First-principles data

Calculations on silver orthoborate (Ag$_3$BO$_3$) [R32] with r2SCAN yield a unit-cell volume (hexagonal axes, 21 atoms) of 280.6 Å³.
With r2SCAN+rVV10, we obtain for C18H17NO4 [P21] a volume of the conventional unit cell (Z = 2) of 727.2 Å³.